DFT results

compound	space group	method	cell volume [Å³]	number of formula units Z
hexagonal Zr3Co2In3	P-62m	r2SCAN	150.5	1